Calculated properties

According to r2SCAN meta-GGA, BaRh2Ga2 [I4/mmm] has a C_abs/V of a small sphere in water (400–700 nm) of 21 μm²/μm³ and a C_abs/V of a small sphere in water (700–1350 nm) of 5.8 μm²/μm³. According to r2SCAN meta-GGA, intermetallic Tb2Ni2Sn [P4/mbm] has a C_abs/V of a small sphere in water (400–700 nm) of 16 μm²/μm³ and a C_abs/V of a small sphere in water (700–1350 nm) of 5.2 μm²/μm³.